Computed values

- AgCu2AsS4 (I-42m): r2SCAN electron effective mass in the ab plane 0.20 m₀, conduction-band effective mass along c 0.14 m₀
- monoclinic Li3ErY2Te6 (No. 12): r2SCAN+rVV10 dNN(Li–Te) 3.02 Å, dNN(Er–Te) 3.05 Å, dNN(Y–Te) 3.07 Å
- orthorhombic K2CdSiTe4 (No. 42), +1.5% (010) biaxial strain: PBEsol directional harmonic mean hole mass ⟨1/mh*⟩⁻¹ 0.593 m₀, strain energy per atom 1.937 meV/atom, average of the two in-plane principal stresses (tension taken as positive) 0.639 GPa
- orthorhombic Cs2Ag2HfTe4 (No. 21): r2SCAN+rVV10 band center ε_5s − E_VBM of occupied Te states -10.67 eV, 5p orbital population per Te atom (occupied states) 4.8, band center ε_5p − E_VBM of occupied Te states -1.98 eV
- Mg2HgZn5S8 (P3m1), neutral Zn vacancy (site 3 of 5), 64-atom cell, from the pure elements: mBEEF (remark: doubtful: it includes the strain energy of another functional's geometry) energy of formation 4.40 eV
- chrysoberyl (BeAl2O4): HSE06 computed direct band gap 8.33 eV, computed band-gap energy (incl. SOC) 8.33 eV [lab value: band gap 9.0 eV (chrysoberyl, single crystal)]
- tetragonal LaTiPd6 (No. 123): r2SCAN K0 147 GPa
- film of W2B(001) on Mo2B(001): r2SCAN+rVV10 ideal work of separation (W_sep) 7.11 J m⁻², shortest interatomic distance across the interface 2.16 Å, work function of W2B minus that of Mo2B 0.000791 eV